{"formula": "HfSeTe", "case": "neutral V_Hf center (next to 4 Se and 2 Te) in a sheet, supercell of 27 atoms", "xc": "DFT-HSE06", "remark": "doubtful", "ionization potential (IP) [eV]": 5.75}
{"formula": "monoclinic ZnGa2VO6", "sg": "C2/c", "case": "(110)-oriented surface, outermost layer O, subsurface O and V, from the bulk band edges", "xc": "DFT-HSE06", "surface ionization potential (IP) [eV]": 7.39}
{"formula": "triclinic BaFe2(PO4)2", "sg": "P1", "case": "(001)-oriented surface, outermost layer Fe, subsurface O, from the bulk band edges", "xc": "r2SCAN+U", "surface ionization potential (IP) [eV]": 5.36}
{"formula": "ScAlCO", "sg": "P63mc", "case": "(11-20) surface, ending in ScAlCO over ScAlCO, from the bulk band edges", "xc": "DFT-r2SCAN", "surface ionization potential (IP) [eV]": 4.24}
{"formula": "cubic ZnSe (zinc(II) selenide)", "sg": "Fm-3m", "case": "(331)-oriented surface", "xc": "DFT-r2SCAN", "surface ionization potential (IP) [eV]": 5.30, "measured": "ZnSe (F-43m): surface ionisation energy = 6.82 eV (vacuum-cleaved surface)"}
{"formula": "monoclinic CaBiS2Br", "sg": "C2/m", "case": "(010)-oriented surface, film 6.0 angstroms in thickness", "xc": "DFT-HSE06", "surface ionization potential (IP) [eV]": 6.06}
{"formula": "trigonal Ba3OS2", "sg": "P-3m1", "case": "(10-11)-oriented surface, outermost layer a half layer of Ba, subsurface S, Ba and O, from the bulk band edges", "xc": "DFT-HSE06", "surface ionization potential (IP) [eV]": 4.24}
{"formula": "rhombohedral LuBi3O6", "sg": "R-3", "case": "(21-34)-oriented surface, outermost layer O, subsurface O and Bi2O, from the bulk band edges", "xc": "DFT-r2SCAN", "surface ionization potential (IP) [eV]": 4.70}